Computed values

orthorhombic Ba3P4(110)/rock-salt MgO(100) heterointerface by r²SCAN+rVV10 with HSE06 band edges => valence offset (film less substrate) 3.01 eV, conduction offset (film less substrate) -2.62 eV
Cs3RbSc2Br9 (No. 164) by HSE => computed gap of one spin 4.93 eV
Ti2SnSi3C6 (No. 1) by HSEsol => volume 12 Å³/atom
silver dichromate (No. 2), neutral missing silver atom, under Ag-rich conditions, 2i site with fractional coordinates 0.25, 0.65, 0.18 by r²SCAN => defect formation energy 1.6 eV
Zr3AgAl3Si2 (No. 189) by GGA-PBEsol => bulk modulus 132 GPa
Ag2ZnSiO4 (No. 7), +1% uniaxial deformation along [001] by HSE => lowest optical phonon at the zone centre (negative if imaginary) 45.85 cm⁻¹
Sn2Pb3Si3 (No. 35), (001)-plane biaxial strain: +0.5% by HSE => density of states within about 0.2 eV of the Fermi level 0.084 states/eV per atom, energy relative to the unstrained cell 0.421 meV/atom, mean in-plane stress, positive in tension 0.397 GPa
K4P4O12·2H2O (No. 2) by HSE => computed band gap 7.1 eV
SrCd3Ti4O12 (No. 204) by r²SCAN shifted to the HSE06 gap => onset of direct absorption at 10 per μm 3.81 eV, direct absorption at 589 nm 0.00 per μm, efficiency of an ideal solar cell 0.5 μm thick by direct absorption 0.6 %
SnGeO4 (No. 65), holes by HSE06 + spin-orbit coupling => Seebeck coefficient at 300 K (doping 1e+18 per cm³) 537 μV/K, Seebeck coefficient at 300 K (doping 1e+19 per cm³) 340 μV/K, Seebeck coefficient at 300 K (doping 1e+20 per cm³) 159 μV/K, Seebeck coefficient at 300 K (doping 1e+21 per cm³) 47 μV/K
TlAcTe2 (R-3m) by r²SCAN+rVV10 => energy of formation -1.3 eV/atom
(010) LiSrAs surface (No. 62), slab thickness = 11.2 Å by r²SCAN+rVV10 => surface electron affinity 1.8 eV
ZnMn3O10 (No. 2) by r²SCAN+U+rVV10 => energy above hull 76 meV/atom, density 3.66 g/cm³
(001) InSn2 surface (No. 139), slab thickness = 14.7 Å by WC => work function 3.9 eV
CaZrIrAl (No. 216) by GGA-PBEsol (remark: doubtful) => static permittivity 41
La2S3 (Pnma), at 600 K by r²SCAN+rVV10 => lattice thermal conductivity within one 100 nm grain (a) 1.2 W/(m K), lattice thermal conductivity within one 100 nm grain (b) 1.6 W/(m K), lattice thermal conductivity within one 100 nm grain (c) 1.0 W/(m K)